{"compound": "SrCoSi (strontium cobalt silicide)", "space_group": "P4/nmm", "method": "PBEsol", "conventional cell volume [Å³]": 131.3, "number of atoms in the cell": 6}
{"compound": "Li9Sn2Si (lithium tin silicide)", "space_group": "P2/m", "method": "r2SCAN", "conventional cell volume [Å³]": 404.2, "number of atoms in the cell": 24}
{"compound": "UTc2Si (uranium technetium silicide)", "space_group": "Fm-3m", "method": "r2SCAN", "conventional cell volume (Z = 4) [Å³]": 259.8}
{"compound": "CaCo2Ge2 (calcium cobalt germanide)", "space_group": "I4/mmm", "method": "r2SCAN", "conventional cell volume [Å³]": 159.3, "number of formula units Z": 2, "volume per atom [Å³]": 15.93}